Simulation summary

SiO<sub>2</sub> (silicon dioxide) in P2<sub>1</sub>3 by r2SCAN shifted to the HSE06 gap -> photon energy at which the direct absorption coefficient reaches 10 μm⁻¹ 9.54 eV, coefficient of direct absorption for 589 nm light 0.00 per μm, η<sub>max</sub> of an ideal 0.5 μm thick solar cell (direct transitions only) 0.0 %